trechmannite (AgAsS₂) (temperature: 300) was studied in Boltzmann equation in the hybrid HSE06, where its average lattice thermal conductivity at room temperature from the Boltzmann transport equation (HSE06) equals 0.67 W/m-K, its κ_L along the lowest-κ direction at room temperature (HSE06, BTE) equals 0.45 W/m-K, its ratio of largest to smallest principal lattice thermal conductivity at room temperature from the phonon Boltzmann equation at the HSE06 level equals 1.73, its average phonon broadening relative to mode frequency at room temperature from the BTE with the HSE06 hybrid functional equals 7.18 % and its relative coherence contribution to the lattice thermal conductivity at room temperature (BTE, HSE06) equals 22.99 %. Within Boltzmann equation in the hybrid HSE06, In6IrO12 in R-3 (temperature: 300) (remark: without scattering by spins) is found to have an average lattice thermal conductivity at room temperature from the Boltzmann transport equation (HSE06) of 3.59 W/m-K, a κ_L along the lowest-κ direction at room temperature (HSE06, BTE) of 3.20 W/m-K and a ratio of largest to smallest principal lattice thermal conductivity at room temperature from the phonon Boltzmann equation at the HSE06 level of 1.37. As1 Ga1 S1 Zn1 in R3m (temperature: 300) was studied in Boltzmann equation in the hybrid HSE06, where its average lattice thermal conductivity at room temperature from the Boltzmann transport equation (HSE06) equals 19.91 W/m-K, its κ_L along the lowest-κ direction at room temperature (HSE06, BTE) equals 19.62 W/m-K, its ratio of largest to smallest principal lattice thermal conductivity at room temperature from the phonon Boltzmann equation at the HSE06 level equals 1.02, its average phonon broadening relative to mode frequency at room temperature from the BTE with the HSE06 hybrid functional equals 1.42 % and its relative coherence contribution to the lattice thermal conductivity at room temperature (BTE, HSE06) equals 0.51 %. As2 Ga4 Ge1 Te1 in I-42m (temperature: 300) was studied in Boltzmann equation in the hybrid HSE06, where its average lattice thermal conductivity at room temperature from the Boltzmann transport equation (HSE06) equals 16.15 W/m-K, its κ_L along the lowest-κ direction at room temperature (HSE06, BTE) equals 14.88 W/m-K, its ratio of largest to smallest principal lattice thermal conductivity at room temperature from the phonon Boltzmann equation at the HSE06 level equals 1.13, its average phonon broadening relative to mode frequency at room temperature from the BTE with the HSE06 hybrid functional equals 0.67 % and its relative coherence contribution to the lattice thermal conductivity at room temperature (BTE, HSE06) equals 0.71 %. Ca3 Mg1 Se4 in Cmmm (temperature: 300) was studied in Boltzmann equation in the hybrid HSE06, where its average lattice thermal conductivity at room temperature from the Boltzmann transport equation (HSE06) equals 4.93 W/m-K, its κ_L along the lowest-κ direction at room temperature (HSE06, BTE) equals 4.52 W/m-K, its ratio of largest to smallest principal lattice thermal conductivity at room temperature from the phonon Boltzmann equation at the HSE06 level equals 1.15, its average phonon broadening relative to mode frequency at room temperature from the BTE with the HSE06 hybrid functional equals 2.80 % and its relative coherence contribution to the lattice thermal conductivity at room temperature (BTE, HSE06) equals 6.00 %.